{"formula": "Ta9RhSb2", "sg": "#165", "xc": "r²SCAN+rVV10", "net magnetic moment [μB/atom]": 0.00}
{"formula": "NaDy(SO4)2·H2O", "sg": "#152", "xc": "r2SCAN", "remark": "4f levels left out", "energy above hull [meV/atom]": 0.0, "density [g/cm³]": 3.86, "experiment": "NaDy(SO4)2(H2O) (phase not stated): density = 3.78 g/cm³ (298 K, pycnometry)"}
{"formula": "Ca3LaIn4", "sg": "#123", "xc": "r2SCAN", "interband ε2 (0.5 eV)": 52, "interband ε2 (0.75 eV)": 33, "interband ε2 (1 eV)": 24, "interband ε2 (1.25 eV)": 23, "interband ε2 (1.5 eV)": 26, "interband ε2 (2 eV)": 17}
{"formula": "UPdGa", "sg": "#189", "xc": "optB86b-vdW", "remark": "doubtful: it includes the strain energy of another functional's geometry", "formation energy [eV/atom]": -0.34}
{"formula": "PtSSe", "sg": "#164", "case": "two-dimensional structure, layer count 4", "xc": "r²SCAN+D3(BJ)", "cleavage energy [J/m2]": 0.49}
{"formula": "Gd3AgO6", "sg": "#2", "xc": "r2SCAN", "net magnetic moment [μB/atom]": 0.00}
{"formula": "TiMnAl2", "sg": "#123", "xc": "r2SCAN", "net magnetic moment [μB/atom]": 0.77}
{"formula": "TaWNi", "sg": "#46", "xc": "EAM (force field)", "transverse speed of sound in a polycrystal [km/s]": 2.478, "elastic Debye temperature [K]": 336.8}
{"formula": "MoFe2Ni", "sg": "#123", "case": "pressure: 2.5 GPa", "xc": "LDA (VWN)", "density of states within about 0.2 eV of the Fermi level [states/eV per atom]": 0.856, "mean Fermi velocity [10⁵ m/s]": 2.736, "spin polarisation near the Fermi level [%]": -33.55, "largest spin moment on one atom [μB]": 1.071}
{"formula": "NbRuPtZn", "sg": "#119", "xc": "r2SCAN", "field gradient Vzz (Nb) [×10²¹ V/m²]": -1.69, "field gradient's asymmetry (Nb)": 0.00, "quadrupole coupling size (Nb) [MHz]": 13.1, "highest NQR line (Nb) [MHz]": 2.18, "field gradient Vzz (Ru) [×10²¹ V/m²]": 2.98, "field gradient's asymmetry (Ru)": 0.00}
{"formula": "FePd2Cu", "sg": "#139", "case": "moments aligned in the same direction", "xc": "HSE06", "largest spin moment on one atom [μB]": 3.698}
{"formula": "CaAg2SnBr6", "sg": "#148", "xc": "r²SCAN+rVV10", "mean Bader charge (Ag) [e]": 0.51, "mean Bader charge (Ca) [e]": 1.57, "mean Bader charge (Sn) [e]": 1.22, "mean Bader charge (Br) [e]": -0.63}
{"formula": "RbSbSiO5", "sg": "#33", "xc": "G0W0@r²SCAN (with r²SCAN's spin-orbit coupling added)", "calculated least direct gap by G0W0 with spin-orbit coupling [eV]": 6.18, "calculated excess of the least direct gap over the band gap by G0W0 with spin-orbit coupling [eV]": 0.02}
{"formula": "HfZrTa2Ge2", "sg": "#107", "case": "-1% strain applied along the [110] axis", "xc": "PBEsol", "density of states within about 0.2 eV of the Fermi level [states/eV per atom]": 0.455, "energy relative to the unstrained cell [meV/atom]": 1.867, "uniaxial stress, positive in tension [GPa]": -3.490}
{"formula": "Ba4Ir3TaO12", "sg": "#166", "xc": "r²SCAN shifted to the HSE06 gap", "refractive index at long wavelengths": 2.59, "electronic permittivity": 6.69, "refractive index at 589 nm": 3.06, "birefringence at long wavelengths": 0.835, "birefringence at 589 nm": 2.268, "onset of direct absorption at 1 per μm [eV]": 1.71}
{"formula": "AgMg2NpO6", "sg": "#146", "xc": "r²SCAN shifted to the HSE06 gap", "refractive index at long wavelengths": 2.42, "electronic permittivity": 5.84, "refractive index at 589 nm": 3.60, "birefringence at long wavelengths": 0.028, "birefringence at 589 nm": 0.154, "onset of direct absorption at 1 per μm [eV]": 2.07}
{"formula": "Cs2ZnTe2", "sg": "#132", "xc": "PBEsol", "calculated least direct gap [eV]": 2.07}
{"formula": "HfTaB4", "sg": "#191", "xc": "r2SCAN", "electrons per atom (filled shells, Hf 5d)": 3.1, "band centre from the Fermi level (filled shells, Hf 5d) [eV]": -4.81, "electrons per atom (filled shells, Ta 5d)": 3.9, "band centre from the Fermi level (filled shells, Ta 5d) [eV]": -4.97, "electrons per atom (filled shells, B 2p)": 2.5, "band centre from the Fermi level (filled shells, B 2p) [eV]": -6.30}
{"formula": "Cu2Fe2Br7", "sg": "#15", "xc": "r²SCAN+U+rVV10", "field gradient Vzz (Cu) [×10²¹ V/m²]": 8.80, "field gradient's asymmetry (Cu)": 0.47, "quadrupole coupling size (Cu) [MHz]": 46.8, "highest NQR line (Cu) [MHz]": 24.2, "field gradient Vzz (Fe) [×10²¹ V/m²]": 15.3, "field gradient's asymmetry (Fe)": 0.43}
{"formula": "Y2Ir4GaGe3", "sg": "#115", "xc": "r2SCAN", "interband ε2 (3 eV)": 11, "interband ε2 (5 eV)": 7.6}
{"formula": "MgIn3Sn4", "sg": "#123", "xc": "r2SCAN", "mean Bader charge (Mg) [e]": 1.46, "mean Bader charge (In) [e]": 0.13, "mean Bader charge (Sn) [e]": -0.46}
{"formula": "CdSnZn2O4", "sg": "#6", "case": "V_Zn[0] defect (site 1 of 2), 32-atom supercell", "xc": "HSE06+D3(BJ)", "remark": "doubtful: a label or description may not fit the structure that was computed", "calculated widest gap near the Fermi level [eV]": 1.026, "calculated gap between filled and empty levels [eV]": 1.026}
{"formula": "MgTe2O5", "sg": "#60", "case": "free carriers (electrons)", "xc": "r²SCAN + SOC", "Seebeck coefficient at 900 K (doping 1e+18 per cm³) [μV/K]": -713, "Seebeck coefficient at 900 K (doping 1e+19 per cm³) [μV/K]": -515, "Seebeck coefficient at 900 K (doping 1e+20 per cm³) [μV/K]": -319, "Seebeck coefficient at 900 K (doping 1e+21 per cm³) [μV/K]": -139}
{"formula": "YbO(OH)", "sg": "#11", "xc": "r2SCAN", "sizes of spin moments (with spin-orbit coupling, Yb) [μB]": 0.86}